Simulation summary

r2SCAN+rVV10 with HSE06 band edges predicts that a S monovacancy in SSe₃Zr₂ (space group Pmn2₁, orthorhombic) (in the growth that favours it most) (remark: further charges may be stable) has an energy of formation for net charge +2 with the electron chemical potential at the VBM of 0.45 eV, an energy of formation for net charge +1 with the electron chemical potential at the VBM of 1.30 eV and an energy of formation for net charge 0 with the electron chemical potential at the VBM of 2.46 eV.